Simulation summary

Q: What does MACE-MPA-0 (machine-learned potential) give for Cs2ThBr2Cl3I [Fmm2] (remark: doubtful: the cell and its end members may not have kept one structure)?
A: The mixing enthalpy with respect to I4mm Cs$_{2}$ThBr$_{5}$I and I4mm Cs$_{2}$ThCl$_{5}$I is -0.225 meV/atom.